Calculated properties

RbTbS2 in R-3m | r2SCAN+rVV10 | nearest-neighbour bond length d(Tb–S): 2.77 Å | nearest-neighbour bond length d(Rb–S): 3.30 Å
RhCuZn4 in Cmcm | r2SCAN | shortest Zn–Zn distance: 2.57 Å | nearest-neighbour bond length d(Rh–Zn): 2.59 Å | nearest-neighbour bond length d(Cu–Zn): 2.60 Å
Ti3TeS8 in R-3m | r2SCAN+rVV10 | nearest-neighbour bond length d(Ti–S): 2.44 Å | nearest-neighbour bond length d(Te–S): 2.57 Å
BaCa2LaCu in P4/mmm | r2SCAN | nearest-neighbour bond length d(La–Cu): 2.81 Å | nearest-neighbour bond length d(Ca–Cu): 2.97 Å | nearest-neighbour bond length d(Ba–Ca): 4.09 Å
Tl3AcNp2Te6 in C2/m | r2SCAN+rVV10 | nearest-neighbour bond length d(Np–Te): 3.17 Å | nearest-neighbour bond length d(Ac–Te): 3.30 Å | nearest-neighbour bond length d(Tl–Te): 3.40 Å
LiAgH2F8 in P-1 | r2SCAN+rVV10 | nearest-neighbour bond length d(H–F): 0.94 Å | nearest-neighbour bond length d(Ag–F): 1.89 Å | nearest-neighbour bond length d(Li–F): 1.96 Å
ordered Rb2Se0.8S0.2 in I4/m | r2SCAN+rVV10 | nearest-neighbour bond length d(Rb–S): 3.37 Å | nearest-neighbour bond length d(Rb–Se): 3.44 Å
ScAgSn in P-62m | r2SCAN | nearest-neighbour bond length d(Ag–Sn): 2.74 Å | nearest-neighbour bond length d(Sc–Sn): 3.03 Å
YCoNiGa2 in I-4m2 | r2SCAN | nearest-neighbour bond length d(Co–Ga): 2.35 Å | nearest-neighbour bond length d(Ni–Ga): 2.35 Å | nearest-neighbour bond length d(Y–Ga): 3.16 Å
TaGa2 in Cmcm | r2SCAN | shortest Ga–Ga distance: 2.63 Å | nearest-neighbour bond length d(Ta–Ga): 2.68 Å
SrPd3Te in I4mm | r2SCAN | nearest-neighbour bond length d(Pd–Te): 2.55 Å | nearest-neighbour bond length d(Sr–Pd): 3.31 Å
Co2AlO4 in Imma | r2SCAN+U | nearest-neighbour bond length d(Al–O): 1.90 Å | nearest-neighbour bond length d(Co–O): 1.93 Å
FrSiH3 in Pnma | r2SCAN | nearest-neighbour bond length d(Si–H): 1.53 Å | nearest-neighbour bond length d(Fr–H): 3.18 Å
Pd7Ge2Te in I4/mmm | r2SCAN | nearest-neighbour bond length d(Pd–Ge): 2.47 Å | nearest-neighbour bond length d(Pd–Te): 2.86 Å
AgBi2Se3Cl in P2_1/m | r2SCAN+rVV10 | nearest-neighbour bond length d(Bi–Se): 2.72 Å | nearest-neighbour bond length d(Ag–Se): 2.77 Å | nearest-neighbour bond length d(Bi–Cl): 3.00 Å
MgMnPd6 in I4mm | r2SCAN | nearest-neighbour bond length d(Mn–Pd): 2.74 Å | shortest Pd–Pd distance: 2.75 Å | nearest-neighbour bond length d(Mg–Pd): 2.77 Å
K2Cd(TeO3)2 in R-3m | r2SCAN | nearest-neighbour bond length d(Te–O): 1.86 Å | nearest-neighbour bond length d(Cd–O): 2.34 Å | nearest-neighbour bond length d(K–O): 2.72 Å
ScHf in R-3m | r2SCAN | shortest Hf–Hf distance: 3.09 Å | shortest Sc–Sc distance: 3.22 Å
Sc3TiGa12 in P4/mmm | r2SCAN | shortest Ga–Ga distance: 2.80 Å | nearest-neighbour bond length d(Ti–Ga): 2.80 Å | nearest-neighbour bond length d(Sc–Ga): 2.86 Å
manganese silicon telluride in P-31c | r2SCAN+rVV10 | shortest Si–Si distance: 2.36 Å | nearest-neighbour bond length d(Si–Te): 2.52 Å | nearest-neighbour bond length d(Mn–Te): 2.87 Å
Li3Ba2USe6 in C2/m | r2SCAN+rVV10 | nearest-neighbour bond length d(Li–Se): 2.57 Å | nearest-neighbour bond length d(U–Se): 2.75 Å | nearest-neighbour bond length d(Ba–Se): 3.21 Å
RaHf(AsO4)2 in C2/m | r2SCAN | nearest-neighbour bond length d(As–O): 1.66 Å | nearest-neighbour bond length d(Hf–O): 2.03 Å | nearest-neighbour bond length d(Ra–O): 2.88 Å
Cu3SnF8 in C222 | r2SCAN | nearest-neighbour bond length d(Cu–F): 1.94 Å | nearest-neighbour bond length d(Sn–F): 1.97 Å
PtAl4Si in R-3m | r2SCAN | nearest-neighbour bond length d(Pt–Al): 2.47 Å | nearest-neighbour bond length d(Al–Si): 2.61 Å
ZrPdZn2 in Cmcm | r2SCAN | shortest Zn–Zn distance: 2.46 Å | nearest-neighbour bond length d(Pd–Zn): 2.54 Å | nearest-neighbour bond length d(Zr–Pd): 2.72 Å
RuOF2 in Pca2_1 | r2SCAN+rVV10 | nearest-neighbour bond length d(Ru–F): 1.83 Å | nearest-neighbour bond length d(Ru–O): 1.93 Å
NaCaPuBr6 in P-31c | r2SCAN+rVV10 | nearest-neighbour bond length d(Pu–Br): 2.87 Å | nearest-neighbour bond length d(Ca–Br): 2.88 Å | nearest-neighbour bond length d(Na–Br): 2.98 Å
TlAgSnBr6 in P-31c | r2SCAN+rVV10 | nearest-neighbour bond length d(Sn–Br): 2.63 Å | nearest-neighbour bond length d(Ag–Br): 2.85 Å | nearest-neighbour bond length d(Tl–Br): 3.22 Å
Rb3Hg2Br5Cl2 in I4/mmm | r2SCAN+rVV10 | nearest-neighbour bond length d(Hg–Cl): 2.57 Å | nearest-neighbour bond length d(Hg–Br): 2.78 Å | nearest-neighbour bond length d(Rb–Cl): 3.19 Å | nearest-neighbour bond length d(Rb–Br): 3.55 Å
Dy2PtAl6Si4 in R-3m | r2SCAN | nearest-neighbour bond length d(Al–Si): 2.49 Å | nearest-neighbour bond length d(Pt–Al): 2.51 Å | nearest-neighbour bond length d(Dy–Si): 2.93 Å
WCrB in Pmma | r2SCAN | shortest B–B distance: 1.96 Å | nearest-neighbour bond length d(Cr–B): 2.14 Å | nearest-neighbour bond length d(W–B): 2.34 Å
FeRh12Pt3 in P4/mmm | r2SCAN | nearest-neighbour bond length d(Fe–Rh): 2.66 Å | shortest Rh–Rh distance: 2.66 Å | nearest-neighbour bond length d(Rh–Pt): 2.70 Å